Simulation summary

Calculations on CaSi23 [Pm-3n, No. 223] with r2SCAN yield a hull distance of 115 meV per atom, an E_coh of 4.50 eV per atom, a DOS at EF of 0.24 per eV per atom, an unenhanced Sommerfeld coefficient γ of 13.7 mJ/(mol K²) and a D_calc of 2.15 g/cm^3. With PBEsol, we obtain for W2RuPt [P4/mmm, No. 123] a S(298.15 K) of 138.76 J/(mol K). With r2SCAN, we obtain for Cr3AlB4 [Pmmm, No. 47] a vibrational contribution to the entropy at 50 K of 0.8 J/(mol K), a vibrational contribution to the entropy at 100 K of 12.0 J/(mol K), a vibrational contribution to the entropy at 200 K of 55.2 J/(mol K), a vibrational contribution to the entropy at 298 K of 100.8 J/(mol K), a vibrational contribution to the entropy at 600 K of 210.4 J/(mol K) and a vibrational contribution to the entropy at 1000 K of 304.8 J/(mol K). With r2SCAN+rVV10, we obtain for Ba3Mg2As4 [C2/m, No. 12] a hull distance of 7 meV per atom, an E_coh of 3.72 eV per atom, a DOS at EF of 0.07 per eV per atom, an unenhanced Sommerfeld coefficient γ of 1.44 mJ/(mol K²) and a D_calc of 4.79 g/cm^3. Calculations on Zr5Fe2Bi [I4/mcm, No. 140] with r2SCAN yield a hull distance of 115 meV per atom, an E_coh of 5.14 eV per atom, a DOS at EF of 0.77 per eV per atom, an unenhanced Sommerfeld coefficient γ of 14.40 mJ/(mol K²), a D_calc of 7.74 g/cm^3 and a formation energy per atom including spin-orbit coupling of -0.118 eV per atom. Calculations on HfNbCAl [P63mc, No. 186] with PBEsol+DMFT yield a γ of 2.596 mJ/(mol K²). In experiments on CoSb (P63/mmc), the standard entropy is 70.7 J/(mol K) (hexagonal, 298 K). Calculations on NiAs-type CoSb with PBEsol yield a S(298.15 K) of 66.02 J/(mol K). Calculations on a-Si–C (50 at.% Si and 50 at.% C, mass density 2.86 g cm⁻³) with r2SCAN+rVV10 (remark: a learned potential made the glass) yield a vibrational entropy at 300 K of 1.25 k_B per atom and a phonon zero-point energy of 100 meV per atom. Calculations on NaAgAl2F8 [Amm2, No. 38] with r2SCAN, harmonic, at constant volume yield a harmonic heat capacity CV at 298 K (r2SCAN) of 241 J/(mol K). With r2SCAN, we obtain for Ta3NbZn8 [P3m1, No. 156] a hull distance of 1 meV per atom, an E_coh of 3.68 eV per atom, a DOS at EF of 0.32 per eV per atom, an unenhanced Sommerfeld coefficient γ of 9.1 mJ/(mol K²), a D_calc of 10.99 g/cm^3 and a formation energy per atom including spin-orbit coupling of -0.175 eV per atom. With PBEsol+DMFT, we obtain for the (100) surface of LaRuAsO [P4/nmm] (6.1 Å film) a γ of 7.064 mJ/(mol K²). Calculations on CrCd3Al28Sb32 [P-43m, No. 215] with r2SCAN+rVV10, quasi-harmonic to first order, at constant pressure, with the electrons' part, if any yield a heat capacity at constant pressure at 300 K (r2SCAN) of 1485 J/(mol K).